Y5GaTe4 (space group I4/m) by r2SCAN+rVV10 → ρ 5.97 g/cc, energy above the convex hull of competing phases 7 meV atom⁻¹, E_coh 4.94 eV/atom, total density of states (TDOS) at EF 0.36 per eV per atom
Sn2Hg2SeTe3 (space group I4/mmm) by r²SCAN → ρ 7.901 g/cc, ⟨dNN⟩ 3.035 angstrom, cell length a 6.083 angstrom, unit-cell parameter c 12.50 angstrom, mean distance d_avg of the 6 nearest atoms from the Hg site 3.070 angstrom
Zr0.29Ti0.28Sr0.23Si0.2O1.77 glass by r2SCAN+rVV10 (remark: a learned potential made the glass) → mass density 4.20 g/cc
La2Ir9B6 (space group P6/mmm) by r²SCAN → ρ 14.29 g/cc, energy above the convex hull of competing phases -64 meV atom⁻¹, E_coh 7.06 eV/atom, total density of states (TDOS) at EF 0.22 per eV per atom